Calculated properties

In₉Cu₄Sc₁₁ (Cmmm)
functional: r²SCAN
density of states at the Fermi energy: 0.55 per eV per atom